Simulation summary

copper selenate [P21/m], 300 K
functional: DFT (r2SCAN)
intragrain lattice thermal conductivity along a for a grain size of 100 nm: 3.8 W/(m K)
κL ∥ b (within one 100 nm grain): 2.5 W/(m K)
grain-interior phonon thermal conductivity parallel to c at 100 nm grain size: 2.0 W/(m K)